Simulation summary

Task: estimate the DFT (PBEsol) result for trigonal Ag4CuIn3 (space group P3m1).
Answer: unit cell volume 146.7 Å³ and number of atoms in the cell 8

Task: estimate the PET-OMat-S (machine-learned potential) result for trigonal AlB7N8 (space group P3m1).
Answer: volume of the conventional unit cell 104.3 Å³, number of atoms in the cell 16 and volume per atom 6.519 Å³

Task: estimate the r2SCAN meta-GGA result for hexagonal AlZr3N5 (space group P-6m2).
Answer: unit cell volume 119.0 Å³ and number of atoms in the cell 9

Q: What does DFT (PBEsol) give for tetragonal TiNb2Ge2 (space group P4/mbm)?
A: The volume of the conventional unit cell (Z = 2) is 160.9 Å³.

Task: estimate the DFT (PBE) result for scheelite-type TmVO4.
Answer: cell volume V 280.1 Å³ and number of atoms in the cell 24

Task: estimate the DFT (PBE) result for InGaAl3As5 (space group R3m).
Answer: volume of the conventional unit cell (hexagonal axes, 30 atoms) 740.7 Å³ and volume per atom 24.69 Å³

Q: What does r²SCAN+rVV10 give for cubic GeSe2 (space group Pa-3)?
A: The volume of the conventional unit cell (12 atoms) is 297.9 Å³.

Q: What does r2SCAN meta-GGA give for Pb4Si4Ge3C5 (space group Imm2)?
A: The volume of the unit cell is 599.6 Å³ and the number of formula units Z is 2.

Task: estimate the r2SCAN meta-GGA result for tetragonal Ta4Pt2CoNiCu4Al4 (space group I-42m).
Answer: cell volume V 452.7 Å³, number of atoms in the cell 32 and volume per atom 14.15 Å³

Task: estimate the PW91 result for orthorhombic Ti3Cu2Al (space group Pmmn).
Answer: cell volume 181.3 Å³ and number of formula units Z 2

Task: estimate the r2SCAN meta-GGA result for BaCdOS (space group Pnma).
Answer: unit cell volume (16 atoms) 391.0 Å³

Task: estimate the r2SCAN meta-GGA result for cubic MnPd7 (space group Fm-3m).
Answer: unit cell volume (32 atoms) 477.4 Å³

Q: What does HSE06 hybrid DFT give for hexagonal Pd2Te (space group P63/mmc)?
A: The unit cell volume is 115.7 Å³ and the number of formula units Z is 2.

Q: What does revPBE give for tetragonal Zn2SSe (space group P-4m2)?
A: The volume of the unit cell is 92.59 Å³ and the number of formula units Z is 1.

Q: What does r2SCAN meta-GGA give for orthorhombic RbGeBr3 (space group Pna21)?
A: The cell volume is 715.4 Å³ and the number of atoms in the cell is 20.

Q: What does SevenNet-l3i5 (machine-learned potential) give for cubic Sc5AgS8 (space group F-43m)?
A: The cell volume is 1248 Å³ and the number of atoms in the cell is 56.

Q: What does CHGNet 0.3.0 (machine-learned potential) give for tetragonal EuFe2P2 (space group I4/mmm) (remark: doubtful: it relaxed to a cell whose proportions differ from the given one's by over 8%)?
A: The conventional cell volume (Z = 2) is 154.2 Å³ and the volume per atom is 15.42 Å³.

Task: estimate the MACE-MPA-0 (machine-learned potential) result for CaWS4 (space group I41/a).
Answer: volume of the unit cell 585.7 Å³, number of atoms in the cell 24 and volume per atom 24.40 Å³

Task: estimate the r2SCAN meta-GGA result for Nb3GaC2 (space group P63/mmc).
Answer: cell volume 160.1 Å³ and number of formula units Z 2

Task: estimate the r2SCAN meta-GGA result for monoclinic Li3Ag6In (space group P21/m).
Answer: volume of the unit cell (20 atoms) 341.4 Å³

Task: estimate the r2SCAN meta-GGA result for orthorhombic Ba6Au5Sn (space group Immm).
Answer: unit cell volume (24 atoms) 790.3 Å³

Q: What does MACE-MPA-0 (machine-learned potential) give for hexagonal GeSi2C3 (space group P63mc)?
A: The volume of the unit cell (Z = 2) is 133.6 Å³.

Task: estimate the HSE06 hybrid DFT result for rhombohedral BaMgSn2O6 (space group R3).
Answer: unit cell volume (hexagonal axes, 30 atoms) 396.0 Å³ and volume per atom 13.20 Å³

Task: estimate the r2SCAN meta-GGA result for CuGaCl4 (space group I-4).
Answer: unit cell volume 300.4 Å³ and number of formula units Z 2